First-principles data

Q: What does DFT-HSE06 give for C₁₄H₁₈Cl₂N₂Pt in P2₁/c, monoclinic?
A: The calculated smallest direct gap is 4.09 eV, the calculated E_g (with SOC) is 3.85 eV and the calculated lowest direct energy gap with spin–orbit effects is 3.89 eV.

Task: estimate the DFT-HSE06 result for KInGa₂Br₈ in P3̄, trigonal.
Answer: calculated smallest direct gap 3.60 eV and calculated E_g (with SOC) 3.57 eV

Q: What does DFT-HSE06 give for hexagonal yttrium orthoaluminate in P6₃/mmc, hexagonal?
A: The calculated smallest direct gap is 5.73 eV.

Q: What does QSGW with the vertex give for antifluorite potassium selenide (using the r2SCAN-rVV10 relaxed structure)?
A: The calculated smallest direct gap is 4.47 eV.

Task: estimate the r²SCAN+rVV10 result for C₁₇H₁₆Br₂N₂O₂Zn in P1̄, triclinic.
Answer: calculated smallest direct gap 2.51 eV

Task: estimate the DFT-r2SCAN result for Be₂VBO₆ in C2, monoclinic.
Answer: calculated smallest direct gap 2.47 eV

Task: estimate the DFT-HSE06 result for Li₃Tl₃VCl₈ in R3̄m, rhombohedral.
Answer: calculated smallest direct gap 1.74 eV and calculated E_g (with SOC) 1.53 eV

Task: estimate the DFT-HSE06 result for Mg₂Al₂S₅ in P3̄m1, trigonal.
Answer: calculated smallest direct gap 3.20 eV and calculated E_g (with SOC) 2.90 eV

Task: estimate the DFT-HSE06 result for MgSiO₃ (magnesium metasilicate) in Pbcn, orthorhombic.
Answer: calculated smallest direct gap 6.63 eV
When MgSiO3 (enstatite, Pbca) is measured, the band gap is 8.8 eV (300 K, normal-incidence specular reflectance).

Task: estimate the DFT-HSE06 result for Sr₂CaIn₂As₄ in C2/m, monoclinic.
Answer: calculated smallest direct gap 0.93 eV and calculated E_g (with SOC) 0.73 eV

Q: What does DFT-HSE06 give for K₃Cm(PO₄)₂ in P2₁/m, monoclinic?
A: The calculated smallest direct gap is 6.77 eV and the calculated E_g (with SOC) is 5.98 eV.

Task: estimate the DFT-HSE06 result for SnTcF₆ in R3̄, rhombohedral.
Answer: calculated smallest direct gap 3.76 eV

Task: estimate the DFT-HSE06 result for K₂NaMoO₃F₃ in P4₂nm, tetragonal.
Answer: calculated smallest direct gap 4.65 eV and calculated E_g (with SOC) 4.65 eV

Task: estimate the r²SCAN+U result for SrMo(PO₄)₂ in P1̄, triclinic.
Answer: calculated smallest direct gap 2.11 eV

Task: estimate the DFT-HSE06 result for Ce₃AlVS₇ in P6₃, hexagonal.
Answer: calculated smallest direct gap 2.53 eV

Task: estimate the DFT-HSE06 result for half-Heusler TaRuSb.
Answer: calculated smallest direct gap 2.59 eV

Task: estimate the r²SCAN+rVV10 result for YAlSe3 in Pm.
Answer: calculated smallest direct gap 2.05 eV

Q: What does r²SCAN+rVV10 give for NaLiIn₂Te₄ in I4̄, tetragonal?
A: The calculated smallest direct gap is 1.84 eV and the calculated E_g (with SOC) is 1.62 eV.

Q: What does r²SCAN+rVV10 give for CaSn₃Se₄ in Pm, monoclinic?
A: The calculated smallest direct gap is 0.60 eV and the calculated E_g (with SOC) is 0.39 eV.

Q: What does DFT-r2SCAN give for La3CdAlS7 in P63?
A: The calculated smallest direct gap is 2.83 eV.

Task: estimate the DFT-HSE06 result for double perovskite barium erbium niobate (remark: 4f levels left out).
Answer: calculated smallest direct gap 4.50 eV

Q: What does r²SCAN+rVV10 give for Ba₄AsH₅ in C2/m, monoclinic?
A: The calculated smallest direct gap is 1.73 eV.

Q: What does DFT-HSE06 give for Zr₃N₄ (zirconium(IV) nitride) in Cmcm, orthorhombic?
A: The calculated smallest direct gap is 0.94 eV and the calculated E_g (with SOC) is 0.70 eV.
Experiment gives Zr3N4 (cubic (c-Zr3N4), I-43d) a band gap of 1.6 eV. Experiment gives Zr3N4 (cubic Th3P4 type, I-43d) a band gap of 1.6 eV (direct; spectroscopy combined with theory, soft X-ray spectroscopy).

Q: What does DFT-r2SCAN give for PtSnO₄ in I4₁md, tetragonal?
A: The calculated smallest direct gap is 1.29 eV and the calculated E_g (with SOC) is 1.29 eV.